* monoclinic CdSbP (001) surface [C2]: HSE06, as a correction to r²SCAN+rVV10 surface HSE06 ionization potential 4.22 eV, surface hybrid-functional (HSE06) electron affinity at the most stable facet 3.54 eV
* monoclinic MoTe<sub>3</sub>O<sub>12</sub> (001) surface [P2<sub>1</sub>]: HSE06, as a correction to r²SCAN+rVV10 surface HSE06 ionization potential 10.45 eV, surface hybrid-functional (HSE06) electron affinity at the most stable facet 7.29 eV
* triclinic BiTiNbO<sub>6</sub> (001) surface [P1]: HSE06, as a correction to r²SCAN+rVV10 (remark: a learned potential puts a cut that couldn't be used 0.21 J/m² lower) surface HSE06 ionization potential 6.73 eV, surface EA (HSE06) 3.03 eV